Computed values

Pt3Ta in Pmmn, orthorhombic by DFT-PBEsol => volume of the unit cell 123.0 Å³, number of atoms in the cell 8
Au12CuZn3 in Im-3m, cubic by DFT (r2SCAN) => unit-cell volume 530.0 Å³, number of atoms in the cell 32, volume per atom 16.56 Å³
BiGaO3 in C2/c by DFT (r2SCAN) => volume of the unit cell (Z = 8) 480.4 Å³
Cd3SSe3Te2Zn3 in Cm, monoclinic by PET-OMat-S (machine-learned potential) => cell volume V (24 atoms) 670.9 Å³
Ta5Ag in C2/m by DFT (r2SCAN) => unit cell volume (72 atoms) 1293 Å³
AlCr4CuSe8 in F-43m, cubic by DFT-PBEsol => unit cell volume (Z = 4) 1115 Å³
CsSr2Nb3O10 in P4/mmm by DFT (r2SCAN) => unit cell volume 239.7 Å³, number of formula units Z 1, volume per atom 14.98 Å³
SeTeW in P63mc, hexagonal by PBE+D3(BJ) => unit cell volume 131.5 Å³, number of atoms in the cell 6
S3Se3TmY3 in I213, cubic by DFT (r2SCAN) => cell volume V (Z = 8) 2156 Å³
Li4YbZn in P-6m2 by DFT (r2SCAN) => conventional cell volume 120.9 Å³, number of atoms in the cell 6
SiSn in I-4m2, tetragonal by PET-OMAD-S (machine-learned potential) => cell volume 84.37 Å³, number of formula units Z 2
Bi7O9Rb3Se3 in P63, hexagonal by DFT (r2SCAN) => cell volume (Z = 2) 1208 Å³
MoTiZr2 in Fm-3m, cubic by DFT (LDA) => unit cell volume (16 atoms) 289.2 Å³, volume per atom 18.07 Å³
Hf3NbPd8 in Immm, orthorhombic by hybrid DFT (HSE06) => volume of the unit cell (24 atoms) 398.5 Å³
Ac2H4S in R-3m, rhombohedral by DFT (r2SCAN) => cell volume (hexagonal axes, Z = 3) 349.9 Å³, volume per atom 16.66 Å³
AgRu in Cmmm, orthorhombic by DFT-PBEsol => unit cell volume (4 atoms) 60.46 Å³
Si3Sn in P-4m2, tetragonal by GFN1-xTB (tight binding) => cell volume 96.47 Å³, number of formula units Z 1
Au2Ho in I4/mmm, tetragonal by rVV10 => volume of the unit cell 128.8 Å³, number of atoms in the cell 6, volume per atom 21.46 Å³
FeSi-type CoSi by PET-OMATPES (a learned potential that was trained on r²SCAN), at its own relaxed structure and not DFT's => conventional cell volume 84.24 Å³, number of formula units Z 4
AuCs2HO in P21/m, monoclinic by r²SCAN+rVV10 => conventional cell volume 286.7 Å³, number of formula units Z 2
CsMoNbO6 in P3, trigonal by DFT (r2SCAN) => unit cell volume (Z = 1) 161.5 Å³
La4O4Se3 in Amm2, orthorhombic by HSE06+D3 => conventional cell volume (Z = 2) 444.0 Å³
ordered Zn0.5Cd0.5Ga0.5In1.5O4 in R3m, rhombohedral by r²SCAN+D3(BJ) => unit cell volume (hexagonal axes) 528.9 Å³, number of atoms in the cell 42
Bi3S2SbTe4 in Cm, monoclinic by rev-vdW-DF2 => cell volume 624.1 Å³, number of formula units Z 2
NaTl-type LiZn in Fd-3m, cubic by DFT (r2SCAN) => conventional cell volume (Z = 8) 227.3 Å³
GdYSb2 in R-3m by DFT-PBE => volume of the conventional unit cell (hexagonal axes) 364.3 Å³, number of formula units Z 3, volume per atom 30.36 Å³
RuSiTa in Pnma, orthorhombic by DFT (r2SCAN) => volume of the unit cell 175.5 Å³, number of formula units Z 4
Cd8CuPt3 in Pm-3m, cubic by hybrid DFT (HSE06) => cell volume 260.7 Å³, number of formula units Z 1
AuAgPd2In2 in P3m1 by DFT (r2SCAN) => volume of the conventional unit cell 105.1 Å³, number of formula units Z 1, volume per atom 17.51 Å³
Be3SO2 in Cmc21 by SevenNet-l3i5 (machine-learned potential) => unit-cell volume 216.4 Å³, number of formula units Z 4
Ca2HgSn in Fm-3m, cubic by PET-MAD-S 1.6 (machine-learned potential) => unit cell volume (Z = 4) 449.7 Å³
La3Si8Th in C222, orthorhombic by DFT (r2SCAN) => cell volume V (24 atoms) 514.3 Å³